Calculated properties

Task: estimate the the Boltzmann equation for a metal (r2SCAN, scaled by Ziman's formula, with PBEsol's spin-orbit correction) result for C2Mo2Ta (space group #166).
Answer: phonon-limited resistivity at 77 K from the Ziman formula (r2SCAN, including any spin-orbit correction) 3.74 micro-ohm cm

Q: What does the Boltzmann equation for a metal (r2SCAN, scaled by Ziman's formula, with PBEsol's spin-orbit correction) give for potarite (HgPd) (spin-orbit: if heavy)?
A: The phonon-limited resistivity at 77 K from the Ziman formula (r2SCAN, including any spin-orbit correction) is 0.94 micro-ohm cm.